Calculations on MnFeAu4Pd3 (P1) with r2SCAN yield a unit cell volume of 142.3 Å³ and a number of formula units Z of 1. Calculations on Y2CF2 (P-3m1) with PBE yield a conventional cell volume of 75.10 Å³, a number of atoms in the cell of 5 and a volume per atom of 15.02 Å³. With r2SCAN+U, we obtain for BaFeO3 (barium iron oxide) (Cmcm) a unit cell volume of 311.4 Å³ and a number of formula units Z of 4. Calculations on Ta2Nb5 (I4/mmm) with r2SCAN+D3(BJ)-ATM yield a volume of the conventional unit cell of 249.9 Å³ and a number of atoms in the cell of 14. With PBEsol, we obtain for MgGa2PbN4 (I-42m) a unit cell volume of 209.1 Å³ and a number of formula units Z of 2. With r2SCAN+rVV10, we obtain for Pb4HgSnSe6 (P-3m1) a unit cell volume of 330.4 Å³ and a number of formula units Z of 1. With MACE-MPA-0 (machine-learned potential), we obtain for Ti3TlC (titanium thallium carbide) (Pm-3m) a unit cell volume of 75.77 Å³ and a number of formula units Z of 1. With PBE, we obtain for ErRh2Si (erbium rhodium silicide) (Pnma) a cell volume V (16 atoms) of 265.0 Å³ and a volume per atom of 16.56 Å³. Calculations on EuH2B2O3 (P21) with r2SCAN yield a unit cell volume (Z = 2) of 150.9 Å³. With r2SCAN, we obtain for Mo4CoGaSe2S6 (R3m) a cell volume (hexagonal axes, Z = 3) of 758.5 Å³. With B3LYP, we obtain for TlNi15AlSi7O32 (Cm) a unit-cell volume (Z = 2) of 1099 Å³ and a volume per atom of 9.810 Å³. Calculations on Hf5Sn3 intermetallic (P63/mcm) with PBEsol yield a volume of the unit cell (16 atoms) of 341.3 Å³ and a volume per atom of 21.33 Å³. Calculations on SnO2 (Fddd) with r2SCAN yield a unit cell volume (24 atoms) of 328.1 Å³ and a volume per atom of 13.67 Å³. Calculations on ThRh2Au intermetallic (P4/mmm) with r2SCAN yield a volume of the conventional unit cell (Z = 1) of 73.08 Å³ and a volume per atom of 18.27 Å³. Calculations on La2PbSnO6 (lanthanum lead tin oxide) (R-3) with MACE-MPA-0 (machine-learned potential) yield a unit cell volume (hexagonal axes, Z = 3) of 501.2 Å³. Calculations on IrNiAg3Pt2 intermetallic (Cm) with SevenNet-l3i5 (machine-learned potential) yield a conventional cell volume (Z = 2) of 222.6 Å³. Calculations on Fe4Ni5 intermetallic (I4/mmm) with PBEsol yield a conventional cell volume of 194.3 Å³ and a number of atoms in the cell of 18. Calculations on ZnBe3Te4 (zinc beryllium telluride) (P63mc) with r2SCAN+rVV10 yield a unit cell volume (16 atoms) of 380.3 Å³. With PBEsol, we obtain for antifluorite Na2Se (Fm-3m) a unit cell volume of 311.5 Å³ and a number of atoms in the cell of 12. With PBE, we obtain for CsDyZnTe3 (cesium dysprosium zinc telluride) (Cmcm) a volume of the unit cell of 902.2 Å³ and a number of formula units Z of 4. Calculations on CsK2HSe2O8 (Cm) with OFR2 yield a unit cell volume (28 atoms) of 466.3 Å³. With r2SCAN, we obtain for BaSiF6 (Fm-3m) a volume of the unit cell (32 atoms) of 638.8 Å³ and a volume per atom of 19.96 Å³. Calculations on SnGeSeTe (P4mm) with SevenNet-l3i5 (machine-learned potential) yield a unit cell volume of 116.2 Å³ and a number of formula units Z of 1. Calculations on Na3Ca2MoO6 (C2/m) with r2SCAN+U yield a unit cell volume of 303.1 Å³, a number of formula units Z of 2 and a volume per atom of 12.63 Å³. With PBEsol, we obtain for 3R beta-CuCNS a conventional cell volume (hexagonal axes) of 199.2 Å³, a number of formula units Z of 3 and a volume per atom of 16.60 Å³. With PET-OMat-S (machine-learned potential), we obtain for Sc3CoSn3Ge2 (P-62m) a cell volume V (9 atoms) of 180.5 Å³ and a volume per atom of 20.06 Å³. With r2SCAN, we obtain for Zr3Cu5 intermetallic (P-1) a unit-cell volume of 381.4 Å³, a number of atoms in the cell of 24 and a volume per atom of 15.89 Å³. With HSE06, we obtain for Sc4GeAsTe2 (P2/m) a unit cell volume of 183.5 Å³, a number of atoms in the cell of 8 and a volume per atom of 22.94 Å³. Calculations on TiVN (titanium vanadium nitride) (P3m1) with SOGGA yield a conventional cell volume (Z = 1) of 33.10 Å³ and a volume per atom of 11.03 Å³. Calculations on NiPt2Rh intermetallic (P4/mmm) with optPBE-vdW yield a volume of the conventional unit cell (4 atoms) of 57.45 Å³. Calculations on CrTe5 (P2/m) with r2SCAN+rVV10 yield a unit cell volume of 175.1 Å³, a number of atoms in the cell of 6 and a volume per atom of 29.19 Å³. Calculations on TiVGe2Si2 (F222) with vdW-DF3-opt2 yield a cell volume (Z = 4) of 342.2 Å³.